Simulation summary

PbF3 [Fm-3m]
functional: r2SCAN
volume of the conventional unit cell (Z = 8): 728.0 Å³

Cu₂SiP₂ [I4̄2d, #122]
functional: HSE06
volume of the conventional unit cell: 317.8 Å³
number of atoms in the cell: 20

LaThPS₃ [P2₁/m, #11]
functional: r2SCAN
volume of the conventional unit cell: 269.0 Å³
number of formula units Z: 2

TiRuO4 [P-421m]
functional: SevenNet-0 (machine-learned potential)
volume of the conventional unit cell (12 atoms): 131.1 Å³

Na₁₂O₄BrClI₂ [I4/mmm, #139]
functional: MACE-MPA-0 (machine-learned potential)
volume of the conventional unit cell: 835.2 Å³
number of formula units Z: 2

Rb₂SeBr₄ [I4/mmm, #139]
functional: optB88-vdW
volume of the conventional unit cell (14 atoms): 515.8 Å³
volume per atom: 36.85 Å³

Cr₂VS₄ [Pbam, #55]
functional: r2SCAN
volume of the conventional unit cell (Z = 2): 236.5 Å³

Th₂Cu₂In [Cmmm, #65]
functional: PBEsol
volume of the conventional unit cell (10 atoms): 221.2 Å³

Ni₂SiP₃ [P2₁, #4]
functional: PBEsol
volume of the conventional unit cell (Z = 2): 160.3 Å³
volume per atom: 13.36 Å³

LiZnGa9TeO18 [P3]
functional: r2SCAN
volume of the conventional unit cell (30 atoms): 293.7 Å³

Al2AgCu4 [R3m]
functional: SevenNet-0 (machine-learned potential)
volume of the conventional unit cell (hexagonal axes): 290.1 Å³
number of formula units Z: 3

Sc₂WC₂ [C2/c, #15]
functional: r2SCAN+SOC
volume of the conventional unit cell (20 atoms): 279.6 Å³

Ni₃PdSi₄ [Pm, #6]
functional: GFN1-xTB (tight binding)
remark: doubtful: it relaxed to a cell whose proportions differ from the given one's by over 8%
volume of the conventional unit cell: 115.1 Å³
number of formula units Z: 1

SnSi3 [P3m1]
functional: PBEsol
volume of the conventional unit cell (8 atoms): 186.1 Å³
volume per atom: 23.27 Å³

KPdSn₃ [I4mm, #107]
functional: r2SCAN
volume of the conventional unit cell: 270.4 Å³
number of formula units Z: 2

TaSbO₅ [I4mm, #107]
functional: PBE
volume of the conventional unit cell (Z = 2): 265.1 Å³